Calculated properties

GaTeCl (space group Pnnm), sheet, 2 layers by PET-MAD-S 1.6+D3(BJ) (machine-learned potential) → energy of cleavage 0.24 J m⁻²
HfNbS4 (space group P2/m), nanosheet, 2 layers by PBE+D3(BJ) → energy of cleavage 0.53 J m⁻²
InGaSe2 (space group R3m), nanosheet, 4 layers by PBE+D3(BJ) → energy of cleavage 0.32 J m⁻²
YCl (space group R-3m), nanosheet, 3 layers by DFT-LDA → energy of cleavage 0.19 J m⁻²
AgP2BiSe6 (space group R-3), nanosheet, 2 layers by r²SCAN+rVV10 → energy of cleavage 0.28 J m⁻²
Bi2Te3 (space group R-3m), nanosheet, 2 layers by PBE+D3(BJ) → energy of cleavage 0.45 J m⁻²
Bi5SbTe9 (space group Cm), nanosheet, 1 layer by PBE+D3(BJ) → energy of cleavage 0.45 J m⁻²